Simulation summary

According to r2SCAN+U, Tl2CeNpO6 [Fm-3m] has a magnitude of the Np spin magnetic moment with spin-orbit coupling of 0.99 Bohr magnetons.
According to DFT-r2SCAN, MgCdTe2 [P3m1] has a powder d_eff of 17.3 pm/V, a maximum SHG coefficient d for parallel pump and harmonic polarizations of 27.0 pm/V and a Miller's delta of 0.137 pm/V.
According to DFT (LDA), BaSrGe [F-43m] has a bulk modulus K of 27 GPa.
At the r2SCAN+U, of the electrons alone, at long wavelengths level, CaCrO4 [I41/amd] shows a birefringence magnitude of 0.104 and a refraction index of 1.848.
At the r2SCAN+U level, BaFe2F8 [C2] (remark: without LO-TO splitting) shows a top zone-centre optical mode of 580 cm⁻¹.
At the DFT-r2SCAN level, Ag2BeGeS4 [I-4] (remark: signs depend on the cell's orientation) shows a piezoelectric stress coefficient e14 of 0.33 C/m2, a piezoelectric stress coefficient e15 of -0.02 C/m2, a piezoelectric stress coefficient e31 of 0.03 C/m2 and a piezoelectric stress coefficient e36 of 0.05 C/m2.
According to r2SCAN+U, EuPdGa3 [Cmcm] has a Weiss temperature of -41 K.
At the r2SCAN with HSE06 band edges level, Si on the Zr site in zircon-type ZrSiO4 (at the allowed chemical potentials that minimize its formation energy) shows an E_form at the VBM (q = +3) of 2.17 eV, an E_form at the VBM (q = +1) of 3.42 eV, an E_form at the VBM (q = 0) of 4.51 eV, an E_form at the VBM (q = -1) of 9.56 eV and an E_form at the VBM (q = -2) of 15.00 eV.
At the r2SCAN+U level, the (100) surface of Ga2VMoO6 [C2/c] (ending in Ga over O, from the bulk band edges) shows a surface ionization energy of 5.99 eV.
At the DFT-r2SCAN level, Sr3Ag3In [C2/m] shows a Sr 4d partial density of states at the Fermi level per eV per Sr atom of 0.63, an Ag 4d partial density of states at the Fermi level per eV per Ag atom of 0.039, an In 5s partial density of states at the Fermi level per eV per In atom of 0.052 and an In 5p partial density of states at the Fermi level per eV per In atom of 1.07.
At the Boltzmann equation in r2SCAN level, monoclinic wolframite ScNbO4 shows a coherence fraction κ_C/(κ_P + κ_C) at 300 K from r2SCAN BTE calculations of 6.04 %, a ratio of maximum to minimum directional lattice thermal conductivity at 300 K from the Boltzmann transport equation with the r2SCAN functional of 1.83, a minimum over directions of the r2SCAN lattice thermal conductivity (LTC) at 300 K of 5.71 W/m·K, a mean relative phonon linewidth at 300 K (BTE, r2SCAN) of 1.87 % and a directionally averaged lattice thermal conductivity κ_L at 300 K from the r2SCAN phonon BTE of 8.33 W/m·K.
At the HSE06 + spin-orbit coupling level, valence-band holes in CuAuS4 [P2/c] shows a maximum power factor per unit relaxation time (PF/τ) at 300 K of 7.5 ×10¹⁰ W/(m K² s), a maximum power factor per unit relaxation time (PF/τ) at 600 K of 27 ×10¹⁰ W/(m K² s) and a maximum power factor per unit relaxation time (PF/τ) at 900 K of 49 ×10¹⁰ W/(m K² s).
At the DFT-r2SCAN level, Zr2N [P42/mnm] shows a ρλ along the worst axis of 24.6 ×10⁻¹⁶ Ω m².
At the r2SCAN+U level, a neutral O vacancy in BeMnHfO4 [Pnma] (O-rich regime) shows a ΔE_f of 6.73 eV.
According to r2SCAN+U and HSE06, Be3Mn4Si3O12Se [P-43n] has a maximum e_33 over all directions of 0.22 C/m2, a largest longitudinal piezoelectric charge coefficient of 2.0 pC/N, a maximum shear piezoelectric charge constant of 3.5 pC/N, a magnitude of the hydrostatic piezoelectric coefficient d_h of 0.0 pC/N, a maximum g_33 over all directions of 33.7 mV m/N and a maximum thickness-mode electromechanical coupling coefficient k_t² of 0.4 %.
According to r2SCAN with HSE06 band edges, interstitial O in inverse spinel Zn2SnO4 [Imma] has an unpaired-spin count for q = +1 of 1 and an unpaired-spin count for q = 0 of 0.00.